Computed values

Formula	Space group	Method	Stiffness matrix element C44 [GPa]	ν<sub>H</sub>	Polycrystalline longitudinal sound velocity [km s⁻¹]	Transverse sound velocity v<sub>t</sub> of the polycrystalline aggregate [km s⁻¹]	Debye temperature from elastic constants [K]
Ga<sub>4</sub>BN<sub>4</sub>Sb	No. 160	MACE-MPA-0 (machine-learned potential)	11.04	0.358	4.346	2.041	288.1
Ti<sub>2</sub>Rh<sub>4</sub>Ni<sub>2</sub>B	No. 139	MACE-MPA-0 (machine-learned potential)	76.84	0.326	6.226	3.166	449.5
MnPd<sub>2</sub>Co	No. 139	SevenNet-l3i5 (machine-learned potential)	77.88	0.272	4.552	2.546	349.6
HfTa<sub>3</sub>Cr<sub>8</sub>	No. 115	PET-OMat-S (machine-learned potential)	93.18	0.338	5.562	2.752	380.8
Cd<sub>5</sub>Se<sub>4</sub>Te	No. 166	PET-MAD-S 1.6 (machine-learned potential)	31.44	0.295	3.767	2.031	234.2
Cd<sub>2</sub>HgSTe<sub>2</sub>	No. 119	PET-OMAD-S+D3(BJ) (machine-learned potential)	18.57	0.384	3.227	1.399	151.6
RbBaP	No. 194	MACE-MPA-0 (machine-learned potential)	21.86	0.266	3.532	1.993	205.7
NbCu	No. 123	MACE-MPA-0 (machine-learned potential)	94.78	0.356	5.117	2.422	327.5
Cd<sub>2</sub>Mg<sub>4</sub>S<sub>5</sub>Se	No. 160	PET-OMAD-S (machine-learned potential)	14.00	0.369	4.833	2.201	256.7
MgMn<sub>2</sub>SnO<sub>6</sub>	No. 146	MACE-MPA-0 (machine-learned potential)	52.97	0.327	6.696	3.396	505.9
MgNiSn<sub>2</sub>O<sub>6</sub>	No. 146	SevenNet-l3i5 (machine-learned potential)	58.30	0.308	6.247	3.290	483.6
Zr<sub>3</sub>ZnN<sub>2</sub>	No. 194	PET-MAD-S 1.6 (machine-learned potential)	82.99	0.255	6.282	3.603	486.3